Computed values

Formula  Space group  Case  Functional  Result
filled skutterudite Ru₄LaP₁₂  -  -  r2SCAN meta-GGA  rms vibrational amplitude of lanthanum along a single axis at T = 298 K 0.084 Å; rms vibrational amplitude of ruthenium along a single axis at T = 298 K 0.050 Å; rms vibrational amplitude of phosphorus along a single axis at T = 298 K 0.061 Å
monoclinic NiCo2Se4  C2/m  neutral Ni vacancy, Ni-rich  r2SCAN meta-GGA  formation energy before relaxation 0.33 eV; variation of the total magnetic moment 1.3 μB
β-Al₀.₅In₀.₅GaO₃–β-AlIn₀.₅Ga₀.₅O₃ heterointerface (substrate: β-Ga₂O₃(001))  -  -  a dielectric-dependent hybrid + SOC  barrier height for electrons going from β-Al₀.₅In₀.₅GaO₃ to β-AlIn₀.₅Ga₀.₅O₃ 0.172 eV; theoretical Eg(β-Al₀.₅In₀.₅GaO₃) 4.81 eV; theoretical Eg(β-AlIn₀.₅Ga₀.₅O₃) 5.14 eV
Ga₃Zn₂Mg₂  #12  -  r2SCAN meta-GGA  R(450 nm) 81 %; R(550 nm) 80 %; R(633 nm) 79 %; R(650 nm) 79 %